crystal & space group & case & theory & result \\
\hline
LaZnGa2 & R-3m & on the lattice of LaAuGa2 & DFT (PBEsol) & lowest ω$_{opt}$(Γ) (< 0 if imaginary) 76.13 cm-1; phonon-induced electrical resistivity parallel to the basal plane at room temperature 31.53 μΩ cm; ρ$_c$ (phonon-limited, 300 K) 35.41 μΩ cm; e-ph coupling constant 0.459; 300 K electron mean free path 6.870 nm \\
Ta$_3$AlC$_2$ MAX phase & - & - & DFT (PBEsol) & lowest ω$_{opt}$(Γ) (< 0 if imaginary) 49.79 cm-1 \\
hexagonal KAlPH & #186 & - & optPBE-vdW & lowest ω$_{opt}$(Γ) (< 0 if imaginary) 80.33 cm-1 \\
rhombohedral InAlS$_3$ & #161 & - & DFT (PBEsol) & lowest ω$_{opt}$(Γ) (< 0 if imaginary) 85.84 cm-1; mean electronic dielectric constant ε$_∞$ 8.349; average κ$_L$ at room temperature 4.034 W/(m·K); lattice thermal conductivity κ$_⊥$ (normal to c) at room temperature 3.671 W/(m·K); c-axis phonon thermal conductivity κ$_{ph}$ at room temperature 4.760 W/(m·K); Tr(κ$_L$)/3 at room temperature with zero isotopic mass variance 4.042 W/(m·K) \\
TiSi5C6 & R3 & - & r2SCAN meta-GGA & lowest ω$_{opt}$(Γ) (< 0 if imaginary) 214.6 cm-1; mean electronic dielectric constant ε$_∞$ 8.268; mean long-wavelength refractive index 2.875; birefringence Δn (n$_e$ − n$_o$) 0.079 \\
orthorhombic FePt$_2$ & #71 & - & r2SCAN meta-GGA & lowest ω$_{opt}$(Γ) (< 0 if imaginary) 92.84 cm-1 \\
monoclinic Rh$_3$Cu$_6$InSn$_2$ & #12 & sheared by +1.5% between the [010] and [100] axes & r2SCAN meta-GGA & lowest ω$_{opt}$(Γ) (< 0 if imaginary) 72.34 cm-1 \\
cubic Na$_2$AuBr & #225 & - & PET-MAD-S 1.6 (machine-learned potential) & lowest ω$_{opt}$(Γ) (< 0 if imaginary) 74.01 cm-1 \\
trigonal GeSi$_{10}$C & #156 & -0.75% (11$\bar{2}$0) biaxial strain & DFT (PBEsol) & lowest ω$_{opt}$(Γ) (< 0 if imaginary) 63.35 cm-1 \\
CdCl2-type nickel dioxide & - & - & rVV10 & lowest ω$_{opt}$(Γ) (< 0 if imaginary) 471.1 cm-1 \\
cubic K$_2$PdH$_6$ & #225 & same cell size and shape as Rb$_2$PdH$_6$ & r²SCAN+D3(BJ)-ATM & lowest ω$_{opt}$(Γ) (< 0 if imaginary) 94.84 cm-1; mean electronic dielectric constant ε$_∞$ 2.596; mean long-wavelength refractive index 1.611; birefringence Δn (n$_e$ − n$_o$) 0.000 \\
cubic manganese hexafluorozirconate & #225 & same cell size and shape as MnTiF$_6$ & PET-OMat-S (machine-learned potential) & lowest ω$_{opt}$(Γ) (< 0 if imaginary) -113.9 cm-1 \\
trigonal potassium indium tungstate & #164 & - & r2SCAN meta-GGA & lowest ω$_{opt}$(Γ) (< 0 if imaginary) 37.62 cm-1; mean electronic dielectric constant ε$_∞$ 2.820; mean long-wavelength refractive index 1.679; birefringence Δn (n$_e$ − n$_o$) -0.035 \\
Ta2WSiC4 & P3m1 & +1.6% biaxial strain in the (0001) plane, other dimensions held & MACE-MPA-0 (machine-learned potential) & lowest ω$_{opt}$(Γ) (< 0 if imaginary) 48.37 cm-1 \\
cubic HfPtSi & #216 & - & DFT (PBEsol) & lowest ω$_{opt}$(Γ) (< 0 if imaginary) 184.6 cm-1; mean electronic dielectric constant ε$_∞$ 15.29; mean long-wavelength refractive index 3.910; birefringence Δn (n$_e$ − n$_o$) 0.000 \\
cubic CoPdNi$_4$ & #216 & - & r2SCAN meta-GGA & lowest ω$_{opt}$(Γ) (< 0 if imaginary) 20.59 cm-1 \\